Calculated properties

Pd$_{12}$Ga$_{3}$Sb [P4/mmm, tetragonal]; r2SCAN; distance to the convex hull 50 meV atom⁻¹; cohesive energy per atom 4.21 eV per atom; density of states at the Fermi level 0.69 per eV per atom; bare electronic specific heat coefficient γ 25.9 mJ/(mol K²); ρ 11.09 g/cc; formation energy with SOC -0.437 eV per atom
Pd$_{3}$SnO$_{6}$ [Cmmm, orthorhombic]; r2SCAN; distance to the convex hull 114 meV atom⁻¹; cohesive energy per atom 4.08 eV per atom; density of states at the Fermi level 0.35 per eV per atom; bare electronic specific heat coefficient γ 8.3 mJ/(mol K²); ρ 7.58 g/cc; formation energy with SOC -0.819 eV per atom
AuSnGeAs [R3m, rhombohedral]; r2SCAN+rVV10; distance to the convex hull 126 meV atom⁻¹; cohesive energy per atom 3.57 eV per atom; density of states at the Fermi level 0.33 per eV per atom; bare electronic specific heat coefficient γ 3.16 mJ/(mol K²); ρ 7.63 g/cc; formation energy with SOC 0.026 eV per atom
Ba3SrAu [Cm]; r2SCAN; distance to the convex hull 17 meV atom⁻¹; cohesive energy per atom 2.61 eV per atom; density of states at the Fermi level 0.76 per eV per atom; bare electronic specific heat coefficient γ 8.95 mJ/(mol K²); ρ 4.53 g/cc; formation energy with SOC -0.342 eV per atom
SrPt$_{2}$P$_{2}$ [P4/nmm, tetragonal]; r2SCAN; distance to the convex hull 139 meV atom⁻¹; cohesive energy per atom 4.90 eV per atom; density of states at the Fermi level 0.66 per eV per atom; bare electronic specific heat coefficient γ 7.75 mJ/(mol K²); ρ 9.93 g/cc; formation energy with SOC -0.900 eV per atom
Pd5Bi2Se2 [C2/m]; r2SCAN; distance to the convex hull 82 meV atom⁻¹; cohesive energy per atom 3.60 eV per atom; density of states at the Fermi level 0.39 per eV per atom; bare electronic specific heat coefficient γ 8.19 mJ/(mol K²); ρ 9.09 g/cc; formation energy with SOC -0.219 eV per atom
CaPtZn$_{2}$ [Pnma, orthorhombic]; r2SCAN; distance to the convex hull 2 meV atom⁻¹; cohesive energy per atom 3.36 eV per atom; density of states at the Fermi level 0.44 per eV per atom; bare electronic specific heat coefficient γ 4.16 mJ/(mol K²); ρ 7.99 g/cc; formation energy with SOC -0.667 eV per atom
LaYAgIn [F$\bar{4}$3m, cubic]; r2SCAN; distance to the convex hull 34 meV atom⁻¹; cohesive energy per atom 3.79 eV per atom; density of states at the Fermi level 0.77 per eV per atom; bare electronic specific heat coefficient γ 7.24 mJ/(mol K²); ρ 6.74 g/cc
AgGe2Te4 [P-42m]; r2SCAN+rVV10; distance to the convex hull 81 meV atom⁻¹; cohesive energy per atom 3.02 eV per atom; density of states at the Fermi level 0.42 per eV per atom; bare electronic specific heat coefficient γ 6.86 mJ/(mol K²); ρ 5.74 g/cc; formation energy with SOC 0.027 eV per atom
Ca3Ag8Zn3 [Immm]; r2SCAN; distance to the convex hull 40 meV atom⁻¹; cohesive energy per atom 2.60 eV per atom; density of states at the Fermi level 0.41 per eV per atom; bare electronic specific heat coefficient γ 13.7 mJ/(mol K²); ρ 6.80 g/cc
Y$_{3}$Pd$_{4}$Zn$_{2}$ [C2/m, monoclinic]; r2SCAN; distance to the convex hull 46 meV atom⁻¹; cohesive energy per atom 4.30 eV per atom; density of states at the Fermi level 0.56 per eV per atom; bare electronic specific heat coefficient γ 11.88 mJ/(mol K²); ρ 7.64 g/cc
Er$_{7}$Au$_{2}$Te$_{2}$ [C2/m, monoclinic]; r2SCAN; distance to the convex hull 0.0 meV atom⁻¹; density of states at the Fermi level 0.55 per eV per atom; bare electronic specific heat coefficient γ 14.3 mJ/(mol K²); ρ 10.24 g/cc; non-4f contribution to the total magnetic moment 1 μB per formula unit; formation energy with SOC -0.966 eV per atom
Sc$_{2}$HfAl$_{6}$ [P6/mmm, hexagonal]; r2SCAN; distance to the convex hull 53 meV atom⁻¹; cohesive energy per atom 4.47 eV per atom; density of states at the Fermi level 0.30 per eV per atom; bare electronic specific heat coefficient γ 6.39 mJ/(mol K²); ρ 4.44 g/cc; formation energy with SOC -0.470 eV per atom
Ba$_{3}$GeCl$_{2}$ [C2/c, monoclinic]; r2SCAN+rVV10; distance to the convex hull 19 meV atom⁻¹; cohesive energy per atom 4.05 eV per atom; density of states at the Fermi level 0.10 per eV per atom; bare electronic specific heat coefficient γ 1.50 mJ/(mol K²); ρ 4.32 g/cc
Ti$_{2}$Mn$_{4}$Ga$_{3}$ [C2/m, monoclinic]; r2SCAN; distance to the convex hull 47 meV atom⁻¹; cohesive energy per atom 3.70 eV per atom; density of states at the Fermi level 0.24 per eV per atom; bare electronic specific heat coefficient γ 5.04 mJ/(mol K²); ρ 6.48 g/cc
Ca6Sn2P [P-62m]; r2SCAN; distance to the convex hull 109 meV atom⁻¹; cohesive energy per atom 3.27 eV per atom; density of states at the Fermi level 0.37 per eV per atom; bare electronic specific heat coefficient γ 7.92 mJ/(mol K²); ρ 3.16 g/cc; formation energy with SOC -0.778 eV per atom